First-principles data

At the r2SCAN+rVV10 level, BiNb2O7 (space group P21/c) shows an enthalpy of formation of -2.4 eV/atom.

At the HSE level, K$_2$MgMnF$_6$ (space group No. 123) shows a computed energy gap of 5.6 eV.

At the r2SCAN+U level, Li$_3$Co(CO$_3$)(PO$_4$) (space group No. 11) shows a zz component of the P electric-field-gradient tensor in its principal axis system of 1.13 ×10²¹ V/m² and an asymmetry parameter η of the P EFG tensor of 0.87.

At the r2SCAN with HSE06 band edges level, a Li dopant on a Zn site in ZnSiAsP (space group No. 24) (in the growth that favours it most) shows a formation energy ΔE$_f$ with the Fermi level at the center of the bandgap of 0.33 eV.

At the r2SCAN+rVV10 with HSE06 band edges level, the ScAlN$_2$(110) (Pmc2$_1$) [wurtzite (10-10)]/CaHI(001) (P4/nmm) heterojunction shows a valence band offset (film relative to the substrate) of 1.58 eV and a conduction band offset (film relative to the substrate) of 1.87 eV.

At the HSE level, the (10-1) surface of KZn(BH4)Cl2 (space group P21/m) (ending in Cl over H and ZnBH2, from the bulk band edges) shows a surface EA of 2.5 eV.

At the r2SCAN+rVV10 level, K2UZr2Te6 (space group C2/m) shows a 6d-projected local density of states at the Fermi level per eV per uranium atom of 0.43, a 5f-projected local density of states at the Fermi level per eV per uranium atom of 0.34, a 4d-projected local density of states at the Fermi level per eV per zirconium atom of 1.14, a 5s-projected local density of states at the Fermi level per eV per tellurium atom of 0.003 and a 5p-projected local density of states at the Fermi level per eV per tellurium atom of 0.082.

According to r2SCAN+D3(BJ), HfSeH$_2$ (space group No. 166) (-3% biaxial strain in the (0001) plane) has a lowest q = 0 optical phonon frequency ν$_{opt}$ (minus sign if imaginary) of 49.71 cm-1.

According to r²SCAN, SrAuGe (space group P-6m2) has a CIELAB lightness L* of 76, an a* coordinate in CIELAB color space of -4, a CIELAB b* of -2 and a C* (CIELAB color) of 4.

At the r2SCAN+U level, Na$_3$Mo$_4$O$_{12}$ (space group No. 148) shows a volumetric mass density of 3.93 g/cm3 and an energy relative to competing phases of 42 meV/atom.

According to DFT-LDA, SnVS$_4$ (space group No. 10) has a net spin moment of 0.1 Bohr magnetons per atom.

At the r²SCAN level, Sc$_5$VN$_6$ (space group No. 12) shows an average volume of scandium atoms by Bader partitioning of 8.5 Å³, an average volume of vanadium atoms by Bader partitioning of 8.5 Å³ and an average volume of nitrogen atoms by Bader partitioning of 13.3 Å³.

According to r2SCAN+rVV10, Cs3Ca2InCl9 (space group P-3m1) has a zz component of the Ca electric-field-gradient tensor in its principal axis system of 0.031 ×10²¹ V/m², an asymmetry parameter η of the Ca EFG tensor of 0.00, a magnitude of the Ca quadrupole coupling constant of 0.030 MHz, a maximum calcium nuclear quadrupole resonance (NQR) frequency of 0.006 MHz, a zz component of the In electric-field-gradient tensor in its principal axis system of -0.065 ×10²¹ V/m² and an asymmetry parameter η of the In EFG tensor of 0.10.

According to r2SCAN+rVV10, SrCa5Bi6 (space group P2/m) has a per-atom electron population of the occupied Bi(6s) states of 1.9, an occupied Bi 6s band centre relative to E$_F$ of -10.71 eV, a per-atom electron population of the occupied Bi(6p) states of 4.3 and an occupied Bi 6p band centre relative to E$_F$ of -2.24 eV.

According to r²SCAN, Er$_2$Ni$_2$In (space group No. 127) has an absorption cross section per unit volume of a small sphere in water from 400 to 700 nm of 18 μm²/μm³ and an absorption cross section per unit volume of a small sphere in water from 700 to 1350 nm of 5.3 μm²/μm³.

According to HSE, WOCl$_2$ (space group No. 12) (at 1.5 GPa) has a computed energy gap of 0.0 eV.